First-principles data

crystal	symmetry	method	result
VLaI$_{5}$O$_{16}$	P2$_{1}$/c, no. 14	HSEsol	unit-cell volume (92 atoms) 1367 Å³
Ir$_{2}$NiTa	I$\bar{4}$m2, no. 119	HSE12s	unit cell volume (Z = 2) 111.4 Å³